compound	symmetry	system	functional	remark	result	observed
monoclinic Sb5Se5S2	C2/m	-	r2SCAN+rVV10	-	density ρ 5.47 g/cc; formation energy with respect to competing phases 87 meV per atom; cohesive energy per atom 3.01 eV per atom; N(EF) 0.19 per eV per atom	-
monoclinic Ru2SrS4O2	C2	(001) plane strained biaxially by -2%	DFT-r2SCAN	-	computed band-gap energy 0.0 eV	-
Nd3NiGaSe7	P63	-	DFT-r2SCAN	4f levels left out	energy above the hull (EAH) 0.0 meV per atom; density ρ 6.21 g/cc; net magnetisation without the 4f contribution 0.00 μB per formula unit	-
Ni(O2)F	C2221	-	r2SCAN+U	-	plasma energy 1.56 eV; Fermi-surface rms average of vF 2.83 ×10⁵ m/s; figure of merit ρ0λ 58.1 ×10⁻¹⁶ Ω m²; lowest plasma frequency ωp 1.33 eV; highest plasma frequency ωp in any direction 1.67 eV; ρλ product along the best axis 51.2 ×10⁻¹⁶ Ω m²	-
triclinic barium zinc pyrophosphate	P-1	aluminum incorporated on the zinc sublattice, under the most favorable growth conditions for the defect	r2SCAN with HSE06 band edges	-	formation energy at the VBM for charge state +1 -3.13 eV; formation energy at the VBM for charge state 0 2.20 eV; formation energy at the VBM for charge state -1 8.23 eV	-
orthorhombic CrCuBaS3	Cmcm	-	DFT-r2SCAN	-	K0 68 GPa	-
tetragonal Ca2Fr3I2Br5	I4/mmm	-	r2SCAN+rVV10	-	shortest Ca–Br distance 2.84 Å; shortest Ca–I distance 3.10 Å; shortest Fr–Br distance 3.87 Å	-
hexagonal CoTiSi	P-62m	-	DFT-PBEsol	-	formation energy from the elements -0.9 eV per atom	-
monoclinic NbZrFeCaO7	C2/c	-	r2SCAN+U	-	number of 3d electrons per iron atom in filled states 5.6; normalized first moment of the occupied Fe 3d projected density of states about the VBM -5.74 eV; number of 4d electrons per zirconium atom in filled states 1.7; normalized first moment of the occupied Zr 4d projected density of states about the VBM -3.47 eV; number of 4d electrons per niobium atom in filled states 2.5; normalized first moment of the occupied Nb 4d projected density of states about the VBM -4.31 eV	-
amorphous Te33.33O66.67	-	copper interstitial, mean value across sites, Fermi level pinned to the valence band edge, Cu reservoir: fcc metal	DFT-r2SCAN	the same calculation in HSE06 failed its lab check; a learned potential made the glass	ΔHf of the defect, charge state +3 -2.63 eV; ΔHf of the defect, charge state +2 -2.14 eV; ΔHf of the defect, charge state +1 -1.06 eV; ΔHf of the defect, charge state 0 1.23 eV; ΔHf of the defect, charge state -1 2.79 eV	-
orthorhombic CuErS2	Pnma	-	DFT-r2SCAN	-	mean force-constant self-term for Er 136 N/m; mean force-constant self-term for Cu 50 N/m; mean force-constant self-term for S 127 N/m	-
Sc4SbN2S	P-6m2	-	DFT-r2SCAN	-	abs(CQ) for N 0.046 MHz; highest N NQR frequency 0.035 MHz; Vzz at the S nucleus 3.20 ×10²¹ V/m²; asymmetry parameter η of the S EFG tensor 0.00; abs(CQ) for S 5.38 MHz; highest S NQR frequency 2.69 MHz	-
YPtGa6	P4/mmm	-	DFT-r2SCAN	-	density of electronic states at εF 0.26 per eV per atom	-
hexagonal Ga3AuNb2	P6_3/mmc	-	DFT-r2SCAN	-	density of electronic states at εF 0.23 per eV per atom	-
trigonal barium disilicide	P-3m1	-	r2SCAN + SOC	The undoped crystal's own electrons and holes change the coefficient by 10 μV/K or more up to 10²¹ per cm³ at 300 K, up to 10²¹ at 600 K and up to 10²¹ at 900 K, and the second set's often at heavier doping and lower temperature too. Those values, of which some even have their sign reversed, hang on the overlap, and on giving electrons and holes the same relaxation time. r2SCAN can close a real gap. HSE06 gives these bands no gap	thermopower of the undoped material at 300 K assuming DOS-proportional scattering -5 uV/K; thermopower of the undoped material at 600 K assuming DOS-proportional scattering -14 uV/K; thermopower of the undoped material at 900 K assuming DOS-proportional scattering -22 uV/K	-
monoclinic SnMg	C2/m	-	DFT-r2SCAN	-	reflectance dip wavelength 740 nm; reflectivity at the dip 64 %	-
CsCl-type thallium bromide	-	-	evGW@r2SCAN	-	computed lowest direct bandgap 3.788 eV	smallest direct gap 3.02 eV
monoclinic GeSiSe3	C2/m	electron transport	r2SCAN + SOC	The undoped crystal's own electrons and holes change the coefficient by 10 μV/K or more up to 10¹⁸ per cm³ at 900 K, and the second set's often at heavier doping and lower temperature too. Those values hang on the gap, and on giving electrons and holes the same relaxation time. r2SCAN usually makes a gap too narrow. HSE06 gives these bands a gap of 1.55 eV	maximum PF/τ at 600 K 24 ×10¹⁰ W/(m K² s); maximum PF/τ at 900 K 43 ×10¹⁰ W/(m K² s)	-
orthorhombic Cd3PbSeTe3	Pmm2	(001) plane strained biaxially by +0.5%	DFT-HSE06	-	unit cell dimension a 4.734 Å; unit-cell edge length b 9.299 Å; unit-cell edge length c 6.658 Å; density ρ 5.701 g/cc; mean distance to the closest neighbouring atom 2.798 Å; shortest Se nearest-neighbour distance 2.695 Å	-
HfAg2	P4/nmm	-	DFT-HSE06	-	minimum optical phonon frequency ω_min at the Γ point (imaginary modes negative) 63.53 cm⁻¹	-
hexagonal CuTb3SiSe7	P6_3	-	DFT-HSE06	4f levels left out	computed minimum vertical gap between the valence and conduction bands 2.61 eV	-
KLiO	Cmce	-	DFT-HSE06	-	computed band-gap energy 4.1 eV	-
Zr3CSbN	P-3m1	-	DFT-r2SCAN	-	Vzz at the N nucleus -0.39 ×10²¹ V/m²; asymmetry parameter η of the N EFG tensor 0.00; abs(CQ) for N 0.193 MHz; highest N NQR frequency 0.145 MHz	-
amorphous Ge33Te8Se59	-	-	r2SCAN+rVV10	a learned potential made the glass	density ρ 4.32 g/cc	-